r²SCAN predicts that Mg2 Pd1 Si2 [#127] has a plasma frequency of 4.28 eV, a rms Fermi velocity of 6.12 ×10⁵ m/s, a resistivity times mean free path of 17.7 ×10⁻¹⁶ Ω m², a lowest plasma frequency of 3.72 eV, a highest plasma frequency of 5.21 eV and a resistivity times mean free path along best axis of 12.9 ×10⁻¹⁶ Ω m². PBEsol+DMFT predicts that ZrCo2P2 [P-3m1] has a largest lasting moment of a d shell in the paramagnet of 0.144 μB, a largest instantaneous moment of a d shell of 1.384 μB and a mass enhancement of the quasiparticles of 1.233. r²SCAN gives Co12 P7 Ti2 [#174] a shear modulus of 112 GPa, a Young's modulus of 290 GPa, a Poisson ratio of 0.29, a density of 7.29 g/cm³, a hydrostatic bulk modulus of 231 GPa and a universal anisotropy index of 0.03. r²SCAN gives simmonsite (Na2LiAlF6) a static dielectric constant of 7. r²SCAN gives Mn3 Si1 Y2 [#166] a volume of 19 Å³/atom. r2SCAN+rVV10 predicts that Nb2PSe10 [P21212] has a field gradient Vzz (P) of 1.85 ×10²¹ V/m² and a field gradient's asymmetry (P) of 0.80. HSE gives N on the O site in Dy2 O1 S2 [#14] (remark: further charges may be stable; 4f levels left out) a transition level above valence band (+3/+1) of 0.30 eV, a transition level below conduction band (+3/+1) of 3.24 eV, a transition level above valence band (+1/-1) of 0.92 eV and a transition level below conduction band (+1/-1) of 2.62 eV. r²SCAN gives Hf1 Li2 Na2 O4 [#12] (remark: without LO-TO splitting) a highest zone-center phonon frequency of 644 cm-1. GFN1-xTB (tight binding) predicts that Al2 In3 P4 Sb1 [#160] (+3% equibiaxial strain in (0001)) has a volume of 26 Å³/atom. r2SCAN+rVV10 gives La2 S4 Zn1 [#62] an electrons per atom (filled shells, La 5d) of 1.7, an electrons per atom (filled shells, La 4f) of 0.2, a band centre from the valence band top (filled shells, La 4f) of -0.80 eV, an electrons per atom (filled shells, Zn 3d) of 10, a band centre from the valence band top (filled shells, Zn 3d) of -5.58 eV and an electrons per atom (filled shells, S 3p) of 4.9. r²SCAN gives Cr2 O8 Pb1 Rb2 [#166] a volume of 16 Å³/atom. r2SCAN+rVV10 gives hexagonal MgB2 (10-11)/orthorhombic TaNi3 (100), coincidence cell 2 a work of separation of 3.82 J/m², a shortest distance across of 2.03 Å and a contact potential of -1.37 eV. r2SCAN+rVV10 gives ZnB2C8N8 [P-3m1] a bulk modulus of 22 GPa. r²SCAN gives Pd12Au3Al [P4/mmm] an electrons per atom (filled shells, Pd 4d) of 9.3, a band centre from the Fermi level (filled shells, Pd 4d) of -2.43 eV, an electrons per atom (filled shells, Au 5d) of 9.7, a band centre from the Fermi level (filled shells, Au 5d) of -4.03 eV, an electrons per atom (filled shells, Al 3p) of 1.9 and a band centre from the Fermi level (filled shells, Al 3p) of -3.93 eV. r²SCAN predicts that O8 Pt3 Sr2(0001) surface [#166] (terminated by Sr over 3 O) has a surface energy of 0.9 J/m2. GGA-PBEsol predicts that Ir1 Si2 Ti2 [#12] has a density of states within about 0.2 eV of the Fermi level of 0.672 states/eV per atom, a shear modulus (Hill average) of 87.74 GPa, a Young's modulus (Hill average) of 226.6 GPa, a Poisson's ratio (Hill average) of 0.291, a longitudinal speed of sound in a polycrystal of 6.197 km/s and a transverse speed of sound in a polycrystal of 3.361 km/s.